Simulation summary

Q: What does DFT-r2SCAN give for rhombohedral SnGa₂MgO₆ (R3, rhombohedral)?
A: The α_e is 1.26, the stabilisation energy of the electron polaron is 98 meV, the electron polaron effective mass is 0.35 m_e and the average energy of the polar longitudinal-optic modes is 77 meV.